First-principles data

Formula; Symmetry; Functional; Total spin moment per formula unit [μB]
PdSn intermetallic; P63/mmc; DFT (r2SCAN); 0.00
ZrTaRu2 intermetallic; P4/mmm; HSEsol; 0.2